Task: estimate the DFT-r2SCAN result for Ir3Sn7 in Im-3m.
Answer: volume of the unit cell (Z = 4) 838.0 Å³

Task: estimate the DFT-r2SCAN result for AuCrS₂ in P6₃/mmc, No. 194.
Answer: conventional cell volume (8 atoms) 154.2 Å³

Q: What does DFT-HSE06 give for TiSnO4 in I-4m2?
A: The unit cell volume is 150.5 Å³ and the number of formula units Z is 2.

Q: What does r²SCAN+rVV10 give for chalcanthite (CuSO<sub>4</sub>·5H<sub>2</sub>O)?
A: The unit cell volume (42 atoms) is 346.9 Å³ and the volume per atom is 8.260 Å³.

Task: estimate the DFT-r2SCAN result for monoclinic I<sub>2</sub>NbO<sub>4</sub>Ta in Pm.
Answer: unit cell volume 158.5 Å³ and number of formula units Z 1

Task: estimate the rev-vdW-DF2 result for CaO.
Answer: volume of the unit cell 112.0 Å³, number of formula units Z 4 and volume per atom 14.00 Å³

Q: What does DFT-r2SCAN give for hexagonal Al<sub>3</sub>O<sub>6</sub>Sc in P-6m2?
A: The unit cell volume (Z = 1) is 101.2 Å³ and the volume per atom is 10.12 Å³.

Q: What does DFT-PBE give for monoclinic CuMnO<sub>2</sub>?
A: The volume of the conventional unit cell (Z = 2) is 94.56 Å³.

Q: What does DFT-PBEsol give for monoclinic AgInSn in C2/m?
A: The conventional cell volume (12 atoms) is 289.0 Å³ and the volume per atom is 24.08 Å³.

Q: What does PET-OMat-S (machine-learned potential) give for monoclinic O<sub>4</sub>SiSn in C2?
A: The volume of the conventional unit cell is 450.4 Å³, the number of formula units Z is 4 and the volume per atom is 18.77 Å³.

Q: What does DFT-r2SCAN give for zinc-blende GaP in F-43m?
A: The unit cell volume (8 atoms) is 162.1 Å³.

Task: estimate the DFT-PBEsol result for orthorhombic B<sub>2</sub>C<sub>2</sub>Mg in Cmce.
Answer: cell volume 758.4 Å³, number of formula units Z 16 and volume per atom 9.480 Å³

Q: What does DFT-PBE give for rhombohedral Fe<sub>3</sub>Ge<sub>2</sub>Mn<sub>2</sub>Zn in R3m?
A: The cell volume (hexagonal axes) is 295.4 Å³, the number of formula units Z is 3 and the volume per atom is 12.31 Å³.

Task: estimate the DFT (LDA) result for trigonal Cd<sub>2</sub>Mg<sub>2</sub>SeTe<sub>3</sub> in P3m1.
Answer: unit cell volume 252.8 Å³ and number of formula units Z 1

Q: What does DFT-r2SCAN give for CoNiAuAgSn4 in Cm?
A: The cell volume V (16 atoms) is 312.3 Å³.

Q: What does DFT-r2SCAN give for tetragonal Be<sub>2</sub>FePt in I4/mmm?
A: The unit cell volume is 85.36 Å³ and the number of formula units Z is 2.